{"formula": "Li₂Au intermetallic", "sg": "Pnma", "xc": "r²SCAN", "imaginary part of the interband dielectric function at 3 eV": 5.5, "imaginary part of the interband dielectric function at 5 eV": 3.9}
{"formula": "TiRh₆Al intermetallic", "sg": "P4/mmm", "xc": "r²SCAN", "imaginary part of the interband dielectric function at 3 eV": 24, "imaginary part of the interband dielectric function at 5 eV": 6.5}
{"formula": "tin arsenide (SnAs)", "sg": "I4mm", "xc": "r2SCAN+rVV10", "imaginary part of the interband dielectric function at 3 eV": 19, "imaginary part of the interband dielectric function at 5 eV": 7.9}
{"formula": "Ge₂Te₃", "sg": "R-3m", "xc": "r2SCAN+rVV10", "imaginary part of the interband dielectric function at 0.5 eV": 42, "imaginary part of the interband dielectric function at 0.75 eV": 29, "imaginary part of the interband dielectric function at 1 eV": 18, "imaginary part of the interband dielectric function at 1.25 eV": 21, "imaginary part of the interband dielectric function at 1.5 eV": 18, "imaginary part of the interband dielectric function at 2 eV": 14}
{"formula": "Sc₂CoCu₂ intermetallic", "sg": "I4/mmm", "xc": "r²SCAN", "imaginary part of the interband dielectric function at 3 eV": 16, "imaginary part of the interband dielectric function at 5 eV": 8.9}
{"formula": "NiRuSi", "sg": "Pnma", "xc": "r²SCAN", "imaginary part of the interband dielectric function at 3 eV": 16, "imaginary part of the interband dielectric function at 5 eV": 8.9}
{"formula": "SrAg₂ZnIn intermetallic", "sg": "Imm2", "xc": "r²SCAN", "imaginary part of the interband dielectric function at 0.5 eV": 50, "imaginary part of the interband dielectric function at 0.75 eV": 42, "imaginary part of the interband dielectric function at 1 eV": 28, "imaginary part of the interband dielectric function at 1.25 eV": 26, "imaginary part of the interband dielectric function at 1.5 eV": 30, "imaginary part of the interband dielectric function at 2 eV": 13}
{"formula": "lanthanum copper aluminum germanide (La₂Cu₄AlGe₃)", "sg": "P-4m2", "xc": "r²SCAN", "imaginary part of the interband dielectric function at 0.5 eV": 64, "imaginary part of the interband dielectric function at 0.75 eV": 31, "imaginary part of the interband dielectric function at 1 eV": 20, "imaginary part of the interband dielectric function at 1.25 eV": 14, "imaginary part of the interband dielectric function at 1.5 eV": 15, "imaginary part of the interband dielectric function at 2 eV": 17}
{"formula": "cadmium tin antimonide (CdSnSb₂)", "sg": "I-42d", "xc": "r2SCAN+rVV10", "imaginary part of the interband dielectric function at 3 eV": 15, "imaginary part of the interband dielectric function at 5 eV": 8.2}
{"formula": "Pd₄Pt₅Cu₂ intermetallic", "sg": "C2/m", "xc": "r²SCAN", "imaginary part of the interband dielectric function at 3 eV": 12, "imaginary part of the interband dielectric function at 5 eV": 4.6}
{"formula": "Sc₂Pd₈Au intermetallic", "sg": "C2/m", "xc": "r²SCAN", "imaginary part of the interband dielectric function at 0.5 eV": 54, "imaginary part of the interband dielectric function at 0.75 eV": 44, "imaginary part of the interband dielectric function at 1 eV": 34, "imaginary part of the interband dielectric function at 1.25 eV": 30, "imaginary part of the interband dielectric function at 1.5 eV": 26, "imaginary part of the interband dielectric function at 2 eV": 22}
{"formula": "Zn₂Hf₄CN", "sg": "P-3m1", "xc": "r²SCAN", "imaginary part of the interband dielectric function at 0.5 eV": 26, "imaginary part of the interband dielectric function at 0.75 eV": 27, "imaginary part of the interband dielectric function at 1 eV": 28, "imaginary part of the interband dielectric function at 1.25 eV": 24, "imaginary part of the interband dielectric function at 1.5 eV": 18, "imaginary part of the interband dielectric function at 2 eV": 16}
{"formula": "tantalum palladium selenide (TaPdSe₅)", "sg": "Cmcm", "xc": "r2SCAN+rVV10", "imaginary part of the interband dielectric function at 3 eV": 7.2, "imaginary part of the interband dielectric function at 5 eV": 8.1}
{"formula": "La₄Co₂Ag intermetallic", "sg": "Cmcm", "xc": "r²SCAN", "imaginary part of the interband dielectric function at 0.5 eV": 80, "imaginary part of the interband dielectric function at 0.75 eV": 60, "imaginary part of the interband dielectric function at 1 eV": 54, "imaginary part of the interband dielectric function at 1.25 eV": 36, "imaginary part of the interband dielectric function at 1.5 eV": 29, "imaginary part of the interband dielectric function at 2 eV": 19}
{"formula": "MoFe5", "sg": "F-43m", "xc": "r²SCAN", "imaginary part of the interband dielectric function at 3 eV": 22, "imaginary part of the interband dielectric function at 5 eV": 8.9}
{"formula": "Cu₄AgZn₅ intermetallic", "sg": "P4/mmm", "xc": "r²SCAN", "imaginary part of the interband dielectric function at 3 eV": 12, "imaginary part of the interband dielectric function at 5 eV": 4.6}
{"formula": "Hf2Pd2Au2InAl", "sg": "P-4m2", "xc": "r²SCAN", "imaginary part of the interband dielectric function at 3 eV": 10, "imaginary part of the interband dielectric function at 5 eV": 11}
{"formula": "Ag₅AsSe₆", "sg": "C2/m", "xc": "r²SCAN", "imaginary part of the interband dielectric function at 0.5 eV": 93, "imaginary part of the interband dielectric function at 0.75 eV": 55, "imaginary part of the interband dielectric function at 1 eV": 27, "imaginary part of the interband dielectric function at 1.25 eV": 14, "imaginary part of the interband dielectric function at 1.5 eV": 7.9, "imaginary part of the interband dielectric function at 2 eV": 4.4}
{"formula": "Y₈P₃OS₄", "sg": "R-3m", "xc": "r²SCAN", "imaginary part of the interband dielectric function at 3 eV": 3.3, "imaginary part of the interband dielectric function at 5 eV": 5.5}
{"formula": "europium nickel hydride (EuNiH₃)", "sg": "Pm-3m", "xc": "r²SCAN", "imaginary part of the interband dielectric function at 0.5 eV": 43, "imaginary part of the interband dielectric function at 0.75 eV": 15, "imaginary part of the interband dielectric function at 1 eV": 1.5, "imaginary part of the interband dielectric function at 1.25 eV": 1.0, "imaginary part of the interband dielectric function at 1.5 eV": 2.3, "imaginary part of the interband dielectric function at 2 eV": 5.0}
{"formula": "La2Rh3CuGe4", "sg": "P-4m2", "xc": "r²SCAN", "imaginary part of the interband dielectric function at 0.5 eV": 98, "imaginary part of the interband dielectric function at 0.75 eV": 57, "imaginary part of the interband dielectric function at 1 eV": 31, "imaginary part of the interband dielectric function at 1.25 eV": 24, "imaginary part of the interband dielectric function at 1.5 eV": 16, "imaginary part of the interband dielectric function at 2 eV": 9.9}
{"formula": "SrSc₄Ag₅ intermetallic", "sg": "P4/mmm", "xc": "r²SCAN", "imaginary part of the interband dielectric function at 0.5 eV": 94, "imaginary part of the interband dielectric function at 0.75 eV": 28, "imaginary part of the interband dielectric function at 1 eV": 11, "imaginary part of the interband dielectric function at 1.25 eV": 9.2, "imaginary part of the interband dielectric function at 1.5 eV": 8.0, "imaginary part of the interband dielectric function at 2 eV": 8.0}
{"formula": "tantalum hydride (TaH₂)", "sg": "Fm-3m", "xc": "r²SCAN", "imaginary part of the interband dielectric function at 0.5 eV": 26, "imaginary part of the interband dielectric function at 0.75 eV": 17, "imaginary part of the interband dielectric function at 1 eV": 16, "imaginary part of the interband dielectric function at 1.25 eV": 15, "imaginary part of the interband dielectric function at 1.5 eV": 15, "imaginary part of the interband dielectric function at 2 eV": 15}
{"formula": "NbPd₆Ga intermetallic", "sg": "P4/mmm", "xc": "r²SCAN", "imaginary part of the interband dielectric function at 0.5 eV": 12, "imaginary part of the interband dielectric function at 0.75 eV": 32, "imaginary part of the interband dielectric function at 1 eV": 58, "imaginary part of the interband dielectric function at 1.25 eV": 51, "imaginary part of the interband dielectric function at 1.5 eV": 45, "imaginary part of the interband dielectric function at 2 eV": 35}